crystal; space group; case; method; remark; result; experimental value
YNb0.25Ta0.75O4; C2/c, #15; substitutionally disordered alloy; r2SCAN; -; formation energy from the elements -3.54 eV/atom; -
BaSrSi; F-43m, #216; -; r2SCAN; -; energy separation between the two highest valence bands 0.00 eV; -
post-perovskite calcium stannate; -; absolute temperature 300 K; r2SCAN; -; "lattice thermal conductivity along the a axis 19 W/(m K); κ_L,b 7.5 W/(m K); lattice thermal conductivity along [001] 12 W/(m K)"; CaSnO3 (Pnma): thermal conductivity 0.0333 W/(cm K), or 3.33 W/(m K) (338.6 K, specimen density 5.08 g/cm3, 0.57% water absorption), thermal conductivity 0.03 W/(cm K) (ceramic, 337.4 K, sample density 5.08 g/cm3, water absorption 0.57%, longitudinal heat flow)
Mg2Rh2Ga3; C2/m, #12; -; r2SCAN; metallic, and in good metals electrons carry most of the heat; "bulk modulus divided by modulus of rigidity 2.23; longitudinal sound velocity 4.79 km/s; transverse acoustic velocity 2.54 km/s; Debye velocity 2.83 km/s; Debye temperature (Θ_D) 331 K; minimum lattice thermal conductivity κ_min 0.84 W/(m K)"; -
K3(B12H12)I; R-3m; -; r2SCAN; -; "calculated minimum direct energy gap 5.34 eV; calculated E_g (with SOC) 5.08 eV"; -
Mg8InBi6; R-3, #148; -; r²SCAN+rVV10; -; ρλ product along the least favorable axis 94.5 ×10⁻¹⁶ Ω m²; -
ZnAlPSe; R3m; (01-18) surface, ending in ZnAlPSe over ZnAlPSe, from the bulk band edges; r2SCAN; -; surface ionisation energy 6.08 eV; -
FeV2S6; C2/m, #12; -; r²SCAN+D3(BJ); -; "unit-cell edge length a 14.83 angstrom; cell length b 3.181 angstrom; c lattice constant 6.884 angstrom; theoretical density 3.826 g/cm3; average nearest-neighbor distance 2.251 angstrom; lattice angle β of the conventional cell 110.6 °"; -